Computed values

Formula; Space group; Method; Remark; Result
YCo4B; P6/mmm, #191; PET-OMat-S (machine-learned potential); -; unit cell volume (Z = 2) 147.2 Å³
Ni2HfAs2; P-3m1, #164; DFT-PBEsol; -; unit cell volume (Z = 1) 77.79 Å³
YGa4N5; R-3m, #166; PET-OMat-S (machine-learned potential); -; "conventional cell volume (hexagonal axes) 322.8 Å³; number of atoms in the cell 30"
SiGeS4; P2221, #17; DFT-r2SCAN; -; "unit cell volume 278.1 Å³; number of atoms in the cell 12"
Ba2PbSnO6; P4/mmm; DFT-r2SCAN; -; volume of the conventional unit cell (Z = 1) 149.9 Å³
MnRuPtPd; Pmmm, #47; MACE-MPA-0 (machine-learned potential); not the ground state; "cell volume V 58.73 Å³; number of atoms in the cell 4"
CdHgAsBr; Pmma, #51; HSE06+D3; -; cell volume V (Z = 4) 505.2 Å³
Li2CoFeO4; I-4m2, #119; DFT-r2SCAN; -; "cell volume V (Z = 2) 139.8 Å³; volume per atom 8.740 Å³"
Ba2IrZnO6; Fm-3m, #225; DFT-PBEsol; not the ground state; "volume of the unit cell 520.0 Å³; number of formula units Z 4"
Cs2SbOCl5; I4mm, #107; TM; -; "conventional cell volume (Z = 2) 513.8 Å³; volume per atom 28.54 Å³"
CsRuO4(O2)Cl; P1, #1; DFT-r2SCAN; -; volume of the unit cell (36 atoms) 730.4 Å³
spinel MnFe2O4; Fd-3m; RPBE; -; volume of the unit cell (56 atoms) 626.6 Å³